DFT results

crystal & space group & case & functional & average volume per atom [Å3/atom] \\
\hline
hexagonal Zr$_5$CP$_3$ & P6$_3$/mcm, No. 193 & - & r²SCAN & 16.3 \\
Ta3Ge & I-4 & +3% biaxial strain in the (001) plane & GGA-PBEsol & 17.7 \\
rhombohedral La$_3$InO$_6$ & R3, No. 146 & - & r²SCAN & 16.1 \\
tetragonal Ni$_4$PtAl$_5$ & P4/mmm, No. 123 & - & r²SCAN & 12.3 \\
hexagonal Ti$_3$FeAl$_3$Si$_2$ & P-62m, No. 189 & - & r²SCAN & 14.7 \\
KBrCl2 & R-3m & - & r2SCAN+rVV10 & 38.7 \\
tetragonal YPd$_5$Al$_2$ & I4/mmm, No. 139 & under 20 GPa pressure & PET-OMat-S (machine-learned potential) & 14.3 \\
tetragonal Mg$_2$SnSiN$_4$ & I-42m, No. 121 & under 15 GPa pressure & PET-OMAD-S (machine-learned potential) & 11.2 \\
Ba4AgAu2Bi & R3m & R3m order with 25% unlike pairs & r²SCAN & 35.1 \\
YPt5Te & P4/mmm & - & r²SCAN & 18.4 \\
orthorhombic IrPt & Pmma, No. 51 & - & DFT-LDA & 14.5 \\
orthorhombic Rb$_2$InSnBr$_5$ & Cmc2$_1$, No. 36 & - & r2SCAN+rVV10 & 35.5 \\